Simulation summary

HgTlSi7As [R3m] | r2SCAN+rVV10 | net moment 0.00 μB per atom
TaMo3 [Pm-3m] | MACE-MPA-0 (machine-learned potential) | volume 17.0 Å³ per atom
LaAlSiTe [P-3m1] | r2SCAN+rVV10 | density 4.67 g/cm³ | cohesive energy 4.60 eV/atom | states at Fermi level 0.22 per eV per atom
CoFe5O8 [P2/c] | r2SCAN+U | energy of formation -1.63 eV per atom
Lu2MgS4 [Pnma] | hybrid DFT (HSE06) | calculated least direct gap 3.54 eV | density 5.05 g/cm³ | energy above competing phases 31 meV/atom
ordered Ba0.5Sr0.5ZrO3 [Imm2] | HSE06@PBE | calculated smallest direct gap 5.418 eV
body-centered cubic rubidium, pressurized to 1.5 GPa | DFT (PBEsol) | electron-phonon coupling constant λ 0.073 | electrons' mean free path at 300 K 45.19 nm
SrGa4 [I4/mmm] | DFT (r2SCAN) | width of the hyperbolic range of photon energy 0.21 eV | chroma C* 2 | lightness L* 81 | redness a* 1 | yellowness b* -2 | least plasma energy over polarisations 2.92 eV